Calculated properties

r2SCAN predicts that La5Al9 (space group R-3m) has a stiffness coefficient c11 of 123 GPa, a stiffness coefficient c12 of 33.7 GPa, a stiffness coefficient c13 of 41.1 GPa, a stiffness coefficient c33 of 106 GPa, a stiffness coefficient c44 of 41.6 GPa and a stiffness coefficient c14 of -1.0 GPa.